First-principles data

compound	space group	case	functional	result
Fr2Te	Fm-3m, No. 225	-	r2SCAN+rVV10	Te 5s orbital occupancy per atom 1.9; band center ε_5s − E_VBM of occupied Te states -8.99 eV; Te 5p orbital occupancy per atom 5.3; band center ε_5p − E_VBM of occupied Te states -0.34 eV
SScTe	Cmcm, No. 63	-	r2SCAN+rVV10	bare conduction-electron plasma energy E_p 3.75 eV; lowest bare plasma energy over all polarisations 1.42 eV; energy of the lowest-lying plasmon 1.60 eV; width of the transparency window above the plasmon 0.00 eV; solar absorptance at zero transmittance 63 %; visible transmittance T_vis at a film thickness of 10 nm 51 %
ordered Ga0.75Al0.25P0.25As0.75	Amm2, No. 38	-	DFT-LDA	lowest optical-branch frequency at the BZ center (negative for an imaginary mode) 58.48 cm⁻¹
C4H7InO5	Cmcm, No. 63	conduction electrons	r2SCAN + spin-orbit coupling	thermopower at 300 K for a doping level of 1e+18 cm⁻³ -466 uV/K; thermopower at 300 K for a doping level of 1e+19 cm⁻³ -271 uV/K; thermopower at 300 K for a doping level of 1e+20 cm⁻³ -105 uV/K; thermopower at 300 K for a doping level of 1e+21 cm⁻³ -19 uV/K
Y4CTe	C2/c	-	r2SCAN meta-GGA	Y–C nearest-neighbor distance 2.42 Å; Y–Te nearest-neighbor distance 3.03 Å
copper(I) phosphide (Cu3P)	P-3m1, No. 164	-	r2SCAN meta-GGA	imaginary dielectric function ε_2 (interband only) at 3 eV 12; imaginary dielectric function ε_2 (interband only) at 5 eV 7.4
SnZr8(1 1 0)	I4/mmm, No. 139	6.8 Å film	HISS	density of electronic states g(E) within roughly 0.2 eV on either side of the Fermi level 1.567 states/eV per atom
N5Sc4Ta	Immm, No. 71	-	r2SCAN meta-GGA	density of states at the Fermi level 0.17 per eV per atom
AlY5Zn2	I4/mcm, No. 140	-	r2SCAN meta-GGA	density of states at the Fermi level 0.91 per eV per atom
Ba2Nb2O7	C2/m	-	DFT (PBEsol)	bulk modulus K 54 GPa
CrF6GaIn	C2, No. 5	at 300 K	r2SCAN+U	lattice contribution to the thermal conductivity 0.74 W/m-K; k_L (no isotope scattering) 0.74 W/m-K; lattice thermal conductivity at a grain size of 100 nm 0.71 W/m-K; thermal diffusivity α (lattice only) 0.34 mm²/s; constant-volume heat capacity 2.16 MJ/(m³ K); heat-capacity-weighted anharmonic linewidth (% of frequency) 8.0
F6HgIrTl	P-31c, No. 163	-	r2SCAN meta-GGA	Ir–F nearest-neighbor distance 1.99 Å; Hg–F nearest-neighbor distance 2.37 Å; Tl–F nearest-neighbor distance 2.74 Å
AgBeCdInPo4	I-4, No. 82	-	r2SCAN meta-GGA	bulk modulus K 39 GPa
AuBi2Ni9	P4/mmm, No. 123	-	SevenNet-l3i5 (machine-learned potential)	volume per atom 13.5 A^3/atom
ScY2Zr	Amm2, No. 38	-	r2SCAN meta-GGA	density of states at the Fermi level 1.07 per eV per atom
CrFe2V5	I4/mmm, No. 139	-	r2SCAN meta-GGA	400–700 nm absorption cross section per volume of a sphere in water in the small-particle limit 8.9 μm²/μm³; 700–1350 nm absorption cross section per volume of a sphere in water in the small-particle limit 4.1 μm²/μm³